Calculated properties

C$_{15}$H$_{15}$NSe$_{2}$ (P-1, no. 2), P on the N site (PN); r2SCAN+rVV10 with HSE06 band edges; E$_{ZPL}$ (hole capture, initial charge -1) 3.40 eV; relaxation energy for hole capture in charge state -1 1.42 eV; mean phonon energy E$_{ph}$ for capture of a hole by the -1 charge state 25 meV; lower bound on the HR factor for hole capture at charge -1 56.9; classical nonradiative hole-trapping barrier (defect charge -1 before capture) 0.69 eV; PL peak position for radiative hole capture by the -1 charge state 1.98 eV
PrInO3 (Pnma), Mg on In's site; r2SCAN with HSE06 band edges; ZPL energy for electron capture by the 0 charge state 3.59 eV; relaxation energy for electron capture in charge state 0 0.92 eV; mean phonon energy E$_{ph}$ for capture of an electron by the 0 charge state 46 meV; lower-bound Huang-Rhys factor for capture of an electron by the defect with charge 0 20.0; classical barrier for electron capture by multiphonon emission at a center of charge 0 1.92 eV; free-to-bound emission peak (radiative electron capture, initial q = 0) 2.66 eV